Simulation summary

Within rev-vdW-DF2, NiTeBr in C2/m is found to have a conventional cell volume of 270.0 Å³ and a number of formula units Z of 4.
Within PBEsol, MgZnO2 in Cm is found to have a conventional cell volume of 284.6 Å³, a number of formula units Z of 6 and a volume per atom of 11.86 Å³.
Hf2O3 in P-4m2 was studied in r2SCAN, where its conventional cell volume equals 54.85 Å³ and its number of atoms in the cell equals 5.
CaSiN2 in Pbca was studied in optB86b-vdW, where its conventional cell volume (Z = 16) equals 773.1 Å³.
Within EAM (force field), Ti2Mo8AlNi in P-1 is found to have a conventional cell volume (12 atoms) of 188.5 Å³.
Ir3Pt in P-6m2 was studied in PET-OMAD-S (machine-learned potential), where its conventional cell volume (Z = 1) equals 57.27 Å³ and its volume per atom equals 14.32 Å³.
Zn3ZrS5 in C2/m was studied in r2SCAN+rVV10, where its conventional cell volume equals 751.0 Å³ and its number of atoms in the cell equals 36.
α-Ti in P63/mmc was studied in GFN1-xTB (tight binding), where its conventional cell volume (2 atoms) equals 36.59 Å³ and its volume per atom equals 18.30 Å³.
C15H14O6 in P21 was studied in r2SCAN+rVV10, where its conventional cell volume equals 618.8 Å³ and its number of formula units Z equals 2.
Mn4Fe2Ga3 in I4/mmm was studied in r2SCAN, where its conventional cell volume (18 atoms) equals 246.8 Å³.
Within PBEsol, Nb4IrRhAl6 in P-3m1 is found to have a conventional cell volume (12 atoms) of 182.7 Å³.
NbNi2Si2 in I4/mmm was studied in OFR2, where its conventional cell volume equals 126.7 Å³ and its number of formula units Z equals 2.